Simulation summary

Calculations on TiGe (space group No. 194) with r2SCAN yield a unit cell volume (Z = 2) of 85.55 Å³.
With r2SCAN, we obtain for Sc4Pd2AuGa (space group No. 166) a unit cell volume (hexagonal axes, Z = 3) of 444.8 Å³ and a volume per atom of 18.53 Å³.
Calculations on Ru3Pt (space group Pm-3m) with PBEsol yield a unit cell volume (4 atoms) of 54.80 Å³.
With SevenNet-0 (machine-learned potential), we obtain for Mn14FeGa (space group No. 38) a unit cell volume (32 atoms) of 352.4 Å³.